crystal, space group, theory, result
Sn4SSe2Te, P2/m, HSE, volume of the unit cell 222.4 Å³; number of atoms in the cell 8; volume per atom 27.80 Å³
Li4Sc2O5, R3m, r²SCAN, cell volume (hexagonal axes) 336.9 Å³; number of formula units Z 3; volume per atom 10.21 Å³
RhCo3, Cmmm, GGA-PBE, volume of the conventional unit cell 95.26 Å³; number of atoms in the cell 8
CuBe2BTe4, I-4, r²SCAN, cell volume (Z = 2) 355.4 Å³